DFT results

DFT-LDA gives BiGa2N3 (P3m1) a volume of the unit cell of 161.3 Å³, a number of atoms in the cell of 12 and a volume per atom of 13.45 Å³.
MACE-MPA-0 (machine-learned potential) predicts that BaAu2Ni (R-3m) has a cell volume (hexagonal axes, Z = 3) of 299.3 Å³.